Calculated properties

GeAs (Pbam), temperature: 300 by Boltzmann equation in the hybrid HSE06 -> direction-averaged lattice thermal conductivity κ_lat at 300 K from the HSE06 phonon BTE 16.22 W/(m·K), HSE06-BTE phonon thermal conductivity at 300 K, minimised over all directions 4.48 W/(m·K), highest-to-lowest directional ratio of lattice thermal conductivity κ_l at 300 K obtained by solving the BTE with HSE06 7.93, HSE06-BTE average phonon linewidth normalized by frequency at 300 K 0.39 %, off-diagonal share of the lattice thermal conductivity at 300 K in an HSE06 BTE calculation 0.36 %
foordite tin niobate, temperature: 300 by Boltzmann equation in the hybrid HSE06 -> direction-averaged lattice thermal conductivity κ_lat at 300 K from the HSE06 phonon BTE 1.86 W/(m·K), HSE06-BTE phonon thermal conductivity at 300 K, minimised over all directions 1.45 W/(m·K), highest-to-lowest directional ratio of lattice thermal conductivity κ_l at 300 K obtained by solving the BTE with HSE06 1.73, HSE06-BTE average phonon linewidth normalized by frequency at 300 K 5.00 %, off-diagonal share of the lattice thermal conductivity at 300 K in an HSE06 BTE calculation 33.83 %